Simulation summary

Formula & Symmetry & Theory & Result \\
\hline
GaZnMg2 & Amm2, orthorhombic & r2SCAN meta-GGA & Zn 3d PDOS at EF (states/eV/Zn atom) 0.006; Ga 4s PDOS at EF (states/eV/Ga atom) 0.056; Ga 4p PDOS at EF (states/eV/Ga atom) 0.44 \\
YIn2 & P6/mmm & r2SCAN meta-GGA & Y 4d PDOS at EF (states/eV/Y atom) 0.71; In 5s PDOS at EF (states/eV/In atom) 0.071; In 5p PDOS at EF (states/eV/In atom) 0.22 \\
IrRu2W & Ama2, orthorhombic & r2SCAN meta-GGA & W 5d PDOS at EF (states/eV/W atom) 0.31; Ru 4d PDOS at EF (states/eV/Ru atom) 0.76; Ir 5d PDOS at EF (states/eV/Ir atom) 0.39 \\
CuNi5 & Cmmm, orthorhombic & r2SCAN meta-GGA & Ni 3d PDOS at EF (states/eV/Ni atom) 1.23; Cu 3d PDOS at EF (states/eV/Cu atom) 0.34 \\
AuPd2Te4 & C2/m, monoclinic & r²SCAN+rVV10 & Pd 4d PDOS at EF (states/eV/Pd atom) 0.38; Au 5d PDOS at EF (states/eV/Au atom) 0.14; Te 5s PDOS at EF (states/eV/Te atom) 0.033; Te 5p PDOS at EF (states/eV/Te atom) 0.59 \\
PtCaSr2 & Cmcm, orthorhombic & r²SCAN+rVV10 & Sr 4d PDOS at EF (states/eV/Sr atom) 0.46; Ca 3d PDOS at EF (states/eV/Ca atom) 0.27; Pt 5d PDOS at EF (states/eV/Pt atom) 0.057 \\
Zn5AgPd2Mg2 & P4/mbm, tetragonal & r2SCAN meta-GGA & Pd 4d PDOS at EF (states/eV/Pd atom) 0.13; Ag 4d PDOS at EF (states/eV/Ag atom) 0.050; Zn 3d PDOS at EF (states/eV/Zn atom) 0.006 \\
Sc3AgAu & Cmcm & r2SCAN meta-GGA & Sc 3d PDOS at EF (states/eV/Sc atom) 0.82; Ag 4d PDOS at EF (states/eV/Ag atom) 0.073; Au 5d PDOS at EF (states/eV/Au atom) 0.083 \\
InPt4Sc2Ge & Amm2, orthorhombic & r2SCAN meta-GGA & Sc 3d PDOS at EF (states/eV/Sc atom) 0.40; Pt 5d PDOS at EF (states/eV/Pt atom) 0.17; In 5s PDOS at EF (states/eV/In atom) 0.038; In 5p PDOS at EF (states/eV/In atom) 0.41; Ge 4s PDOS at EF (states/eV/Ge atom) 0.032; Ge 4p PDOS at EF (states/eV/Ge atom) 0.28 \\
PtRhVTa & Pmmm, orthorhombic & r2SCAN meta-GGA & Ta 5d PDOS at EF (states/eV/Ta atom) 0.55; V 3d PDOS at EF (states/eV/V atom) 1.00; Rh 4d PDOS at EF (states/eV/Rh atom) 0.28; Pt 5d PDOS at EF (states/eV/Pt atom) 0.18 \\
Rb4PdSbCl12 & P4/mmm & r²SCAN+rVV10 & Pd 4d PDOS at EF (states/eV/Pd atom) 0.37; Sb 5s PDOS at EF (states/eV/Sb atom) 0.96; Sb 5p PDOS at EF (states/eV/Sb atom) 0.010; Cl 3p PDOS at EF (states/eV/Cl atom) 0.23 \\
LaNi4Zn & Cmmm & r2SCAN meta-GGA & La 5d PDOS at EF (states/eV/La atom) 0.37; La 4f PDOS at EF (states/eV/La atom) 0.049; Ni 3d PDOS at EF (states/eV/Ni atom) 0.68; Zn 3d PDOS at EF (states/eV/Zn atom) 0.013 \\
Pd2La2AsP & P-6m2, hexagonal & r2SCAN meta-GGA & La 5d PDOS at EF (states/eV/La atom) 0.27; La 4f PDOS at EF (states/eV/La atom) 0.023; Pd 4d PDOS at EF (states/eV/Pd atom) 0.033; As 4s PDOS at EF (states/eV/As atom) 0.002; As 4p PDOS at EF (states/eV/As atom) 0.061; P 3p PDOS at EF (states/eV/P atom) 0.055 \\
Pd6Ca2As & C2/m, monoclinic & r2SCAN meta-GGA & Ca 3d PDOS at EF (states/eV/Ca atom) 0.19; Pd 4d PDOS at EF (states/eV/Pd atom) 0.28; As 4s PDOS at EF (states/eV/As atom) 0.076; As 4p PDOS at EF (states/eV/As atom) 0.65 \\
RuSrO3 & C2/c, monoclinic & r2SCAN meta-GGA & Sr 4d PDOS at EF (states/eV/Sr atom) 0.052; Ru 4d PDOS at EF (states/eV/Ru atom) 1.07; O 2p PDOS at EF (states/eV/O atom) 0.16 \\
IrYB & P-6m2, hexagonal & r2SCAN meta-GGA & Y 4d PDOS at EF (states/eV/Y atom) 0.91; Ir 5d PDOS at EF (states/eV/Ir atom) 0.61; B 2p PDOS at EF (states/eV/B atom) 0.43 \\